DFT results

compound, symmetry, functional, result
Li₂N₂Sn, P3̄m1, DFT-PBE, conventional cell volume (5 atoms) 51.47 Å³; volume per atom 10.29 Å³
InN₄Y₃, Pm3̄m, DFT-r2SCAN, unit-cell volume (Z = 1) 114.1 Å³
Y6NiPdAg4, C2/m, MACE-MPA-0 (machine-learned potential), unit-cell volume 556.1 Å³; number of formula units Z 2
Ba₁₁O₃₁Ta₄V₄, R3̄m, DFT-r2SCAN, conventional cell volume (hexagonal axes) 2349 Å³; number of formula units Z 3
zinc-blende SiGe, F-43m, DFT (LDA), unit cell volume 167.5 Å³; number of atoms in the cell 8; volume per atom 20.94 Å³
GeS₈SiSr₄, Pmc2₁, r2SCAN+rVV10, unit cell volume (28 atoms) 682.4 Å³
Cr₆S₇Se₂, Pca2₁, r2SCAN+rVV10, unit-cell volume (Z = 4) 1033 Å³
Pd₉Te₈, Fm3̄m, DFT-r2SCAN, cell volume (68 atoms) 1658 Å³
YRhSe, F-43m, DFT-PBEsol, unit cell volume 242.1 Å³; number of atoms in the cell 12
Cl₂CsLi, P4/nmm, r2SCAN+rVV10, cell volume V 221.3 Å³; number of formula units Z 2
Na2MgSi, P63/mmc, DFT-r2SCAN, cell volume V 188.2 Å³; number of atoms in the cell 8
LiPSe2, Cc, r2SCAN+D3(BJ), unit cell volume 335.3 Å³; number of formula units Z 4